| crystal | space group | functional | result |
|---|---|---|---|
| NbCr6Sn5Ge | P-6m2, #187 | MACE-MPA-0 (machine-learned potential) | conventional cell volume 216.6 Å³; number of atoms in the cell 13; volume per atom 16.66 Å³ |
| GeSb4Se7 | P-3m1 | r2SCAN+rVV10 | cell volume 316.1 Å³; number of atoms in the cell 12 |